Computed values

Compound  Space group  Theory  Magnetic moment per formula unit [μB]
La2MgZrO6  C2/m  r²SCAN  0.00